DFT results

DFT-r2SCAN predicts that the Mössbauer signal from 119Sn nuclei in orthorhombic La$_6$Sn$_2$Ge (Amm2) has a Sn IS vs. CaSnO$_3$ or SnO$_2$ of 1.87 mm/s, an electric quadrupole splitting at the tin nucleus of -0.34 mm/s, an electric field gradient V$_{zz}$ at Sn of 3.60 ×10²¹ V/m² and a Sn quadrupolar asymmetry parameter η$_Q$ of 0.94.
DFT-r2SCAN gives the Mössbauer signal from 119Sn nuclei in hexagonal Zr$_5$CuSn$_3$ (P6$_3$/mcm) a Sn IS vs. CaSnO$_3$ or SnO$_2$ of 1.69 mm/s, an electric quadrupole splitting at the tin nucleus of -0.78 mm/s, an electric field gradient V$_{zz}$ at Sn of 8.47 ×10²¹ V/m² and a Sn quadrupolar asymmetry parameter η$_Q$ of 0.83.
DFT-r2SCAN gives the 119Sn Mössbauer spectrum of AgScSnS3 (Pnma) a Sn IS vs. CaSnO$_3$ or SnO$_2$ of 2.75 mm/s, an electric quadrupole splitting at the tin nucleus of 1.34 mm/s, an electric field gradient V$_{zz}$ at Sn of -16.0 ×10²¹ V/m² and a Sn quadrupolar asymmetry parameter η$_Q$ of 0.30.
DFT-r2SCAN predicts that the 119Sn Mössbauer spectrum of Ca8Pt2Sn (C2/m) has a Sn IS vs. CaSnO$_3$ or SnO$_2$ of 1.87 mm/s, an electric quadrupole splitting at the tin nucleus of -0.72 mm/s, an electric field gradient V$_{zz}$ at Sn of 8.39 ×10²¹ V/m² and a Sn quadrupolar asymmetry parameter η$_Q$ of 0.45.
r2SCAN+rVV10 gives the Mössbauer signal from 119Sn nuclei in cubic Sn$_3$Sb$_4$ (P$\bar{4}$3m) a Sn IS vs. CaSnO$_3$ or SnO$_2$ of 2.03 mm/s, an electric quadrupole splitting at the tin nucleus of -0.10 mm/s, an electric field gradient V$_{zz}$ at Sn of 1.24 ×10²¹ V/m² and a Sn quadrupolar asymmetry parameter η$_Q$ of 0.00.
DFT-r2SCAN predicts that the Mössbauer signal from 119Sn nuclei in cubic HfFeIrSn (F$\bar{4}$3m) has a Sn IS vs. CaSnO$_3$ or SnO$_2$ of 1.13 mm/s, an electric quadrupole splitting at the tin nucleus of -0.07 mm/s, an electric field gradient V$_{zz}$ at Sn of 0.82 ×10²¹ V/m² and a Sn quadrupolar asymmetry parameter η$_Q$ of 0.00.
DFT-r2SCAN predicts that the 119Sn Mössbauer spectrum of Ca2Pt3Ga4Sn (P-4m2) has a Sn IS vs. CaSnO$_3$ or SnO$_2$ of 1.76 mm/s, an electric quadrupole splitting at the tin nucleus of 0.83 mm/s, an electric field gradient V$_{zz}$ at Sn of -9.98 ×10²¹ V/m² and a Sn quadrupolar asymmetry parameter η$_Q$ of 0.00.
r2SCAN+rVV10 gives the Mössbauer signal from 119Sn nuclei in rhombohedral SnP$_2$Se$_3$S$_3$ (R3) a Sn IS vs. CaSnO$_3$ or SnO$_2$ of 1.44 mm/s, an electric quadrupole splitting at the tin nucleus of 0.09 mm/s, an electric field gradient V$_{zz}$ at Sn of -1.09 ×10²¹ V/m² and a Sn quadrupolar asymmetry parameter η$_Q$ of 0.00.
r2SCAN+rVV10 predicts that the Mössbauer signal from 119Sn nuclei in orthorhombic BaMgSnAs$_2$ (Cmc2$_1$) has a Sn IS vs. CaSnO$_3$ or SnO$_2$ of 2.60 mm/s, an electric quadrupole splitting at the tin nucleus of 1.30 mm/s, an electric field gradient V$_{zz}$ at Sn of -15.5 ×10²¹ V/m² and a Sn quadrupolar asymmetry parameter η$_Q$ of 0.26.
DFT-r2SCAN gives the 119Sn Mössbauer spectrum of Ca2Ni2Sn (C2/c) a Sn IS vs. CaSnO$_3$ or SnO$_2$ of 1.73 mm/s, an electric quadrupole splitting at the tin nucleus of 0.41 mm/s, an electric field gradient V$_{zz}$ at Sn of -4.96 ×10²¹ V/m² and a Sn quadrupolar asymmetry parameter η$_Q$ of 0.17.
DFT-r2SCAN gives the Mössbauer signal from 119Sn nuclei in orthorhombic Ag$_2$SnGeS$_4$ (Ama2) a Sn IS vs. CaSnO$_3$ or SnO$_2$ of 3.72 mm/s, an electric quadrupole splitting at the tin nucleus of -0.49 mm/s, an electric field gradient V$_{zz}$ at Sn of 5.65 ×10²¹ V/m² and a Sn quadrupolar asymmetry parameter η$_Q$ of 0.57.